Simulation summary

Formula & Space group & Functional & Result \\
\hline
Sr2PtGe & P21/m, #11 & r2SCAN meta-GGA & free-carrier plasma energy without interband screening 1.99 eV; minimum unscreened ħω_p over polarizations 0.86 eV; lowest plasmon energy 11.16 eV; percentage of solar radiation absorbed by an opaque slab 56 %; daylight transmittance of a 10 nm film 46 %; spectral extent of optical hyperbolicity 0.00 eV \\
Sr3Mg2Au3In & Amm2 & r2SCAN meta-GGA & free-carrier plasma energy without interband screening 3.78 eV; minimum unscreened ħω_p over polarizations 3.05 eV; lowest plasmon energy 9.45 eV; plasmonic quality factor −ε_1/ε_2 at 633 nm 0.59; percentage of solar radiation absorbed by an opaque slab 34 %; daylight transmittance of a 10 nm film 37 % \\